Computed values

| compound | space group | method | longest P bond length in the first coordination shell [Å] |
|---|---|---|---|
| Al2PSb | Pmc21 | r2SCAN meta-GGA | 2.422 |